Simulation summary

* Ag2 Al1 Zn2(112) slab (C2/c): r2SCAN meta-GGA (remark: on (112), C next to Zn, O to Al and Zn) barrier to splitting adsorbed CO2 in r2SCAN 0.45 eV, barrier to splitting gaseous CO2 in r2SCAN 0.352 eV, energy of CO2's fragments side by side in r2SCAN 0.09 eV, transition-state energy for splitting CO2 in r2SCAN 0.35 eV